DFT results

Q: What does PBEsol+DMFT give for CoPd2NiSi4 in Pm?
A: The coefficient of the T-linear term in the electronic heat capacity is 5.640 mJ/(mol K²).

Q: What does PBEsol+DMFT give for WMo3O8 in Immm?
A: The coefficient of the T-linear term in the electronic heat capacity is 12.10 mJ/(mol K²).

Q: What does PBEsol+DMFT give for Ta6FeSb2 in P-62m?
A: The coefficient of the T-linear term in the electronic heat capacity is 13.212 mJ/(mol K²).

Q: What does PBEsol+DMFT give for FeCo4In5 in P4/mmm?
A: The coefficient of the T-linear term in the electronic heat capacity is 62.64 mJ/(mol K²).

Q: What does PBEsol+DMFT give for SiTaTi in P4/nmm, no. 129?
A: The coefficient of the T-linear term in the electronic heat capacity is 4.482 mJ/(mol K²).

Task: estimate the PBEsol+DMFT result for Co2CrS4 in I-42m, no. 121.
Answer: coefficient of the T-linear term in the electronic heat capacity 56.595 mJ/(mol K²)

Task: estimate the PBEsol+DMFT result for Ni8PdPt in P4/m, no. 83.
Answer: coefficient of the T-linear term in the electronic heat capacity 173.1 mJ/(mol K²)

Q: What does PBEsol+DMFT give for Cr3Fe2Ir4 in Immm, no. 71 (remark: not the ground state)?
A: The coefficient of the T-linear term in the electronic heat capacity is 98.28 mJ/(mol K²).

Task: estimate the PBEsol+DMFT result for Ta4FeP in P4/mcc (+2.4% biaxial strain in the (001) plane, other dimensions held).
Answer: coefficient of the T-linear term in the electronic heat capacity 13.002 mJ/(mol K²)

Q: What does PBEsol+DMFT give for Co3Pd in P-6m2?
A: The coefficient of the T-linear term in the electronic heat capacity is 100.64 mJ/(mol K²).

Task: estimate the PBEsol+DMFT result for GaRhRuTa in F-43m, no. 216.
Answer: coefficient of the T-linear term in the electronic heat capacity 11.344 mJ/(mol K²)

Q: What does PBEsol+DMFT give for CaCo2GeP in I4mm, no. 107 (fixed SrCo2GeP cell)?
A: The coefficient of the T-linear term in the electronic heat capacity is 7.605 mJ/(mol K²).

Task: estimate the PBEsol+DMFT result for ScRh in P4/mmm.
Answer: coefficient of the T-linear term in the electronic heat capacity 1.692 mJ/(mol K²)
In experiments on ScRh (CsCl type, Pm-3m), the Sommerfeld coefficient is 1.57 mJ/(mol K²).

Q: What does PBEsol+DMFT give for Nb2W2C3 in C2/m?
A: The coefficient of the T-linear term in the electronic heat capacity is 6.818 mJ/(mol K²).

Q: What does PBEsol+DMFT give for NiAs-type STi?
A: The coefficient of the T-linear term in the electronic heat capacity is 4.768 mJ/(mol K²).

Task: estimate the PBEsol+DMFT result for Ti2TaW5 in C2/m (+1.5% biaxial strain in the (001) plane).
Answer: coefficient of the T-linear term in the electronic heat capacity 17.488 mJ/(mol K²)

Q: What does PBEsol+DMFT give for PtMo2Se2Te4 in P-6m2 (+1% biaxial strain in the (0001) plane)?
A: The coefficient of the T-linear term in the electronic heat capacity is 9.000 mJ/(mol K²).

Q: What does PBEsol+DMFT give for SrRuO3 in I4/mcm (+1% biaxial strain in the (110) plane, other dimensions held)?
A: The coefficient of the T-linear term in the electronic heat capacity is 40.150 mJ/(mol K²).
Experiment gives unstrained SrRuO3 (Pnma) a Sommerfeld coefficient of 33 mJ/(mol K²).

Q: What does PBEsol+DMFT give for B8Cr3Mn2W in C2, no. 5?
A: The coefficient of the T-linear term in the electronic heat capacity is 70.67 mJ/(mol K²).

Q: What does PBEsol+DMFT give for PtRu3 in Imm2, no. 44?
A: The coefficient of the T-linear term in the electronic heat capacity is 12.116 mJ/(mol K²).

Q: What does PBEsol+DMFT give for Co2PtAl3 in P2/m?
A: The coefficient of the T-linear term in the electronic heat capacity is 7.530 mJ/(mol K²).

Task: estimate the PBEsol+DMFT result for a (110) surface slab of SnTi2V (≈12-Å-thick layer, indices in the ordered crystal's lattice basis).
Answer: coefficient of the T-linear term in the electronic heat capacity 13.192 mJ/(mol K²)

Q: What does PBEsol+DMFT give for Ag3HfTi in P4mm, no. 99 (fixed HfTiCu3 cell)?
A: The coefficient of the T-linear term in the electronic heat capacity is 9.300 mJ/(mol K²).

Q: What does PBEsol+DMFT give for FeIr4Ru4 in I4/mmm, no. 139?
A: The coefficient of the T-linear term in the electronic heat capacity is 36.684 mJ/(mol K²).